Computed values

We ran EAM (force field) on Fe2Pt3Pd7 in C2/m (on the lattice of Fe2Pt3Ni7) and found that its Voigt–Reuss–Hill shear modulus is 85.59 GPa, its modulus of elasticity (Hill average) is 242.6 GPa, its VRH Poisson's ratio is 0.417, its longitudinal sound velocity vl (polycrystalline) is 5.904 km s⁻¹, its transverse sound velocity vt of the polycrystalline aggregate is 2.224 km s⁻¹ and its Debye characteristic temperature from elastic data is 332.6 K. We ran MACE-MPA-0 (machine-learned potential) on Cu4NiS5 in No. 82 and found that its Voigt–Reuss–Hill shear modulus is 21.18 GPa, its modulus of elasticity (Hill average) is 58.06 GPa, its elastic stiffness coefficient c11 is 97.91 GPa, its elastic stiffness coefficient c12 is 60.06 GPa, its elastic stiffness coefficient c13 is 67.14 GPa and its elastic stiffness coefficient c33 is 88.64 GPa. When C6H6In2F2O4 in No. 2 is calculated with rVV10, the Voigt–Reuss–Hill shear modulus is 11.32 GPa, the modulus of elasticity (Hill average) is 29.64 GPa and the VRH Poisson's ratio is 0.309. We ran r2SCAN on NbCs3O8 in No. 121 and found that its Voigt–Reuss–Hill shear modulus is 12.13 GPa, its modulus of elasticity (Hill average) is 32.15 GPa, its elastic stiffness coefficient c11 is 64.73 GPa, its elastic stiffness coefficient c12 is 22.70 GPa and its elastic stiffness coefficient c13 is 15.94 GPa.